Calculated properties

KTlAgCl6 in No. 5 was studied in r2SCAN+rVV10, where its effective electron mass in the b direction equals 5.3 m₀ and its me* (8° from c*) equals 26 m₀.
ScMn6Fe6 in No. 71 was studied in r2SCAN meta-GGA, where its electronic DOS at the Fermi energy equals 0.64 per eV per atom.